DFT results

r²SCAN run on CdMgTeSe (#160) finished: rms displacement along one axis (Te, 0 K) = 4.3 pm, rms displacement along one axis (Te, 300 K) = 14.0 pm